Formula  Space group  Functional  Hole mass along an axis tilted 20° from [10−1] [m0]  b-axis hole effective mass [m0]  Hole mass along an axis tilted 21° from [101] [m0]
SrCa2Br6  C2/m  r2SCAN+rVV10  0.64  2.1  2.4